Simulation summary

r2SCAN with HSE06 band edges run on AgMg2InS4 (I-42m), Li on Mg's site (remark: further charges may be stable) finished: (-/0) thermodynamic transition level above the valence band edge = 0.80 eV, (-/0) thermodynamic transition level below the conduction band edge = 2.02 eV
HSE run on InGa2Te3 (indium gallium telluride) (C2/m, no. 12), point defect Vac_Te, site 4i at 0.47 0 0.68 (remark: further charges may be stable) finished: (0/2+) thermodynamic transition level above the valence band edge = 0.14 eV, (0/2+) thermodynamic transition level below the conduction band edge = 1.48 eV, (-/0) thermodynamic transition level above the valence band edge = 1.23 eV, (-/0) thermodynamic transition level below the conduction band edge = 0.39 eV, (2-/-) thermodynamic transition level above the valence band edge = 1.31 eV, (2-/-) thermodynamic transition level below the conduction band edge = 0.30 eV
r2SCAN with HSE06 band edges run on HP2-S2Si, point defect Cl_S, site 4e at 0.41 0.14 0.58 finished: (0/+) thermodynamic transition level above the valence band edge = 2.51 eV, (0/+) thermodynamic transition level below the conduction band edge = 1.35 eV, (-/0) thermodynamic transition level above the valence band edge = 2.94 eV, (-/0) thermodynamic transition level below the conduction band edge = 0.92 eV
r2SCAN with HSE06 band edges run on ordered Ga1.75Al0.25O3 (P-1, no. 2), point defect Cr_Ga, site 2i at 0.09 0.09 0.7 finished: (2+/3+) thermodynamic transition level above the valence band edge = 0.58 eV, (2+/3+) thermodynamic transition level below the conduction band edge = 3.80 eV, (+/2+) thermodynamic transition level above the valence band edge = 1.36 eV, (+/2+) thermodynamic transition level below the conduction band edge = 3.02 eV, (0/+) thermodynamic transition level above the valence band edge = 3.03 eV, (0/+) thermodynamic transition level below the conduction band edge = 1.35 eV